Computed values

Q: What does r²SCAN give for K2ZnSb(SH)S3 (P-1)?
A: The bulk over shear modulus is 1.76, the longitudinal sound speed is 3.63 km/s, the transverse sound speed is 2.06 km/s, the mean sound speed is 2.29 km/s, the Debye temperature is 234 K and the minimum lattice thermal conductivity is 0.51 W/(m K).

Q: What does MS-B86bl give for the (100) Rh2PtIn surface (I4/mmm) (6.0 Å thick)?
A: The density of states within about 0.2 eV of the Fermi level is 1.183 states/eV per atom.

Q: What does r²SCAN+rVV10 give for RbKVSe2S (C2/m)?
A: The field gradient Vzz (S) is -1.97 ×10²¹ V/m², the field gradient's asymmetry (S) is 0.39, the quadrupole coupling size (S) is 3.31 MHz and the highest NQR line (S) is 1.69 MHz.

Task: estimate the r²SCAN+rVV10 result for CsTiSbO4 (P2_1/m).
Answer: formation energy -2.37 eV per atom

Q: What does r²SCAN give for the (10-11) D019 Ti3Ga surface (P6_3/mmc) (TiGa termination above 2 Ti)?
A: The surface energy is 2.19 J/m².

Q: What does r²SCAN+rVV10 give for Rb2Ce2ScS6 (C2/m)?
A: The magnetisation is 0.036 T and the spin polarisation at Fermi level is 100 %.

Task: estimate the r²SCAN+U result for ScTi3O6 (Cmmm).
Answer: net magnetic moment 0.00 μB per atom

Q: What does r²SCAN, quasi-harmonic to first order give for La2NiN2 (I4/mmm)?
A: The mean linear thermal expansion at 300 K by r2SCAN is 8.3 10⁻⁶/K, the mean linear thermal expansion from 300 to 1000 K by r2SCAN is 9.1 10⁻⁶/K, the mean Grüneisen parameter at 300 K by r2SCAN is 1.35 and the thermal pressure coefficient at 300 K by r2SCAN is 2.88 MPa/K.